First-principles data

VSeS (P-3m1, No. 164), 2 + 2 superlattice / rev-vdW-DF2 / mean atomic volume: 18 A^3/atom